Compound, Space group, Case, Method, Remark, Defect formation energy with E_F halfway between the VBM and CBM [eV]
stannite Cu2ZnSiTe4, -, "substitutional Tb on the Cu site, growth conditions giving the lowest defect formation energy", r2SCAN+rVV10 with HSE06 band edges, further charges may be stable, 3.02
monoclinic Zn3Mo2O9 (zinc molybdenum oxide), P21/m, "Zn vacancy (V(Zn)), 2e site at (0.1, 0.25, 0.76), most favorable growth conditions for the defect", r2SCAN with HSE06 band edges, -, 2.04